1. intermetallic In2GaBi (P2_1/m): r²SCAN+rVV10 real dielectric function ε_1(633 nm) -35, optical dielectric constant (imaginary part, 633 nm) 24
2. ruthenium tantalum silicide Ru2TaSi (I4/mmm): r2SCAN meta-GGA real dielectric function ε_1(633 nm) 24, optical dielectric constant (imaginary part, 633 nm) 17
3. intermetallic ScRu3Al2 (Cmmm): r2SCAN meta-GGA optical dielectric constant (imaginary part, 633 nm) 11
4. KRuP (P4/nmm): r²SCAN+rVV10 real dielectric function ε_1(633 nm) 7.0, optical dielectric constant (imaginary part, 633 nm) 7.7
5. zirconium manganese silicide Zr2MnSi2 (P4/mbm): r2SCAN meta-GGA real dielectric function ε_1(633 nm) 3.9, optical dielectric constant (imaginary part, 633 nm) 18
6. La6PdAu (I4/mmm): r2SCAN meta-GGA real dielectric function ε_1(633 nm) -17, optical dielectric constant (imaginary part, 633 nm) 21
7. praseodymium iridium phosphide PrIrP (I4_1md): r2SCAN meta-GGA real dielectric function ε_1(633 nm) 3.6, optical dielectric constant (imaginary part, 633 nm) 17
8. zirconium niobium nitride Zr4NbN4 (I4/m): r2SCAN meta-GGA real dielectric function ε_1(633 nm) -4.4, optical dielectric constant (imaginary part, 633 nm) 22
9. intermetallic Zr2CrPt (P4/mmm): r2SCAN meta-GGA real dielectric function ε_1(633 nm) 1.2, optical dielectric constant (imaginary part, 633 nm) 24
10. magnesium platinum germanide Mg2Pt2Ge (C2/c): r2SCAN meta-GGA real dielectric function ε_1(633 nm) -2.8, optical dielectric constant (imaginary part, 633 nm) 18
11. Sc2Ir3Si (P63/mmc): r2SCAN meta-GGA real dielectric function ε_1(633 nm) 3.4, optical dielectric constant (imaginary part, 633 nm) 23
12. lanthanum titanium arsenide LaTiAs2 (R-3m): r2SCAN meta-GGA real dielectric function ε_1(633 nm) 9.7, optical dielectric constant (imaginary part, 633 nm) 14
13. CsCl-type GaRu: r2SCAN meta-GGA real dielectric function ε_1(633 nm) 0.16, optical dielectric constant (imaginary part, 633 nm) 4.1
14. Al3Ag2IrZrHf2 (Amm2): r2SCAN meta-GGA real dielectric function ε_1(633 nm) -0.52, optical dielectric constant (imaginary part, 633 nm) 16
15. intermetallic SrCaNiGa (R3m): r²SCAN+rVV10 real dielectric function ε_1(633 nm) -7.7, optical dielectric constant (imaginary part, 633 nm) 8.2
16. PdPt3Se8 (R-3m): r²SCAN+rVV10 real dielectric function ε_1(633 nm) 13, optical dielectric constant (imaginary part, 633 nm) 18